TiTaNb2Mo (P21/m) / r²SCAN / distance to the convex hull: 23 meV per atom / cohesive energy Ec: 6.28 eV atom⁻¹ / total DOS at the Fermi energy: 1.04 per eV per atom / band-structure Sommerfeld coefficient γ_band: 12.30 mJ/(mol K²) / crystal density: 9.85 g/cm³ / heat of formation with spin-orbit effects included: -0.061 eV atom⁻¹
Ta5Nb (P-3m1) / PBEsol+DMFT / Sommerfeld coefficient: 19.098 mJ/(mol K²)
TiFePb (Cmcm, #63) / PBEsol+DMFT / Sommerfeld coefficient: 12.159 mJ/(mol K²)
Ca4PdAg3 (Pmm2, #25) / r²SCAN / distance to the convex hull: 3 meV per atom / cohesive energy Ec: 3.03 eV atom⁻¹ / total DOS at the Fermi energy: 0.45 per eV per atom / band-structure Sommerfeld coefficient γ_band: 8.48 mJ/(mol K²) / crystal density: 4.73 g/cm³
La3YNi8 (R3m, #160) / r²SCAN / distance to the convex hull: 26 meV per atom / cohesive energy Ec: 4.70 eV atom⁻¹ / total DOS at the Fermi energy: 0.48 per eV per atom / band-structure Sommerfeld coefficient γ_band: 13.6 mJ/(mol K²) / crystal density: 8.45 g/cm³
Pt2Pd3Li (P4/mmm, #123) / PBEsol+DMFT / Sommerfeld coefficient: 19.104 mJ/(mol K²)
Ta5VMn4 (P4/mmm, #123) / r²SCAN / distance to the convex hull: 32 meV per atom / cohesive energy Ec: 5.84 eV atom⁻¹ / total DOS at the Fermi energy: 0.41 per eV per atom / band-structure Sommerfeld coefficient γ_band: 9.7 mJ/(mol K²) / crystal density: 13.51 g/cm³ / heat of formation with spin-orbit effects included: -0.117 eV atom⁻¹
Ba2FeSnO6 (Fm-3m, #225) / r2SCAN+U / distance to the convex hull: 57 meV per atom / total DOS at the Fermi energy: 0.20 per eV per atom / band-structure Sommerfeld coefficient γ_band: 4.7 mJ/(mol K²) / crystal density: 6.80 g/cm³ / heat of formation with spin-orbit effects included: -2.320 eV atom⁻¹